Computed values

[PBEsol+DMFT] YRu3AlSn in P6/mmm: γ = 22.248 mJ/(mol K²)
[PBEsol+DMFT] YNiSi in P-6m2: γ = 6.093 mJ/(mol K²)